We ran OFR2 on gold incorporated on the nickel sublattice (Au_{Ni}) in Cu2Ni3Ca (P6/mmm) (1 out of 18) and found that its N(E) within ~0.4 eV of EF is 0.920 states/eV per atom.

When Zr8Ga4CN3 (P-3m1) is calculated with r²SCAN+D3(BJ), the N(E) within ~0.4 eV of EF is 0.327 states/eV per atom.

We ran HSE12s on Ga4Ni3RuY2 (P-4m2) and found that its N(E) within ~0.4 eV of EF is 0.408 states/eV per atom.

When copper incorporated on the gold sublattice (Cu_{Au}) in Ag6AuPd (P-6m2) (1 out of 6) is calculated with r²SCAN+SOC, the N(E) within ~0.4 eV of EF is 0.255 states/eV per atom.

When Rh26Zr (Fm-3m) is calculated with rev-vdW-DF2, the N(E) within ~0.4 eV of EF is 1.345 states/eV per atom.

We ran DFT-PBEsol on W3Ta5N6 (C2/m) and found that its N(E) within ~0.4 eV of EF is 0.382 states/eV per atom.

We ran DFT-HSE06 on BiBa4O6 (R-3c) (biaxial ε∥ = -1.2%, (10-10) plane) and found that its N(E) within ~0.4 eV of EF is 0.227 states/eV per atom, its elastic strain energy is 2.423 meV per atom and its mean in-plane stress (negative in compression) is -1.760 GPa.

We ran DFT-r2SCAN on sodium incorporated on the calcium sublattice (Na_{Ca}) in TaCaBa2O6 (C2/m) (1 out of 4) and found that its N(E) within ~0.4 eV of EF is 0.934 states/eV per atom.